Simulation summary

Calculations on ZrTiC2 (space group R-3m) with linear response in r2SCAN yield an EPC constant λ of 0.22.
With linear response in r2SCAN, we obtain for Mg<sub>2</sub>CdIn<sub>5</sub> (space group Pbam) an EPC constant λ of 0.678.
Calculations on Zr<sub>2</sub>CO (space group R-3m) (spin-orbit: if heavy) with linear response in r2SCAN yield an EPC constant λ of 0.47.
Calculations on BaRuGe<sub>3</sub> (space group I4mm) (spin-orbit: if heavy) with linear response in r2SCAN yield an EPC constant λ of 0.65.